Calculations on C8H24F6N2Tc (R-3, no. 148) with r2SCAN+rVV10 yield an elastic stiffness C11 of 22.4 GPa, an elastic stiffness C12 of 13.3 GPa, an elastic stiffness C13 of 15.7 GPa, an elastic stiffness C33 of 28.8 GPa, an elastic stiffness C44 of 6.1 GPa and an elastic stiffness C14 of 1.3 GPa.